We ran MVS on tetragonal Ti2CoAl3 [P4/mmm] (with the lattice vectors of Mn2CoAl3) and found that its density of states within about 0.2 eV of the Fermi level is 0.739 states/eV per atom. We ran PBEsol on the (100) monoclinic AgNiO2 surface [C2/m] (d_slab = 10.4 Å) and found that its density of states within about 0.2 eV of the Fermi level is 0.513 states/eV per atom, its spin polarisation near the Fermi level is 14.29 % and its largest spin moment on one atom is 0.533 μB. We ran TPSS on tetragonal Sr2Ti2Bi2OF2 [I4/mmm] and found that its density of states within about 0.2 eV of the Fermi level is 0.408 states/eV per atom. We ran PBEsol+U on tetragonal GdTi2Mn3 [P4/mmm] (remark: not the ground state) and found that its density of states within about 0.2 eV of the Fermi level is 0.946 states/eV per atom, its spin polarisation near the Fermi level is -51.40 % and its largest spin moment on one atom is 6.913 μB. When the (11-20) rhombohedral Ru2Ir2Co surface [R3m] (d_slab = 5.3 Å) is calculated with r2SCAN (remark: doubtful), the density of states within about 0.2 eV of the Fermi level is 1.040 states/eV per atom, the spin polarisation near the Fermi level is -12.08 % and the largest spin moment on one atom is 2.090 μB. We ran r²SCAN+SOC on rhombohedral Ag6Al [R-3] and found that its density of states within about 0.2 eV of the Fermi level is 0.292 states/eV per atom. When orthorhombic BaCu4Sb2 [Cmmm] is calculated with r2SCAN, the density of states within about 0.2 eV of the Fermi level is 0.374 states/eV per atom. When rhombohedral AgAl4 [R-3m] is calculated with optB86b-vdW, the density of states within about 0.2 eV of the Fermi level is 0.322 states/eV per atom.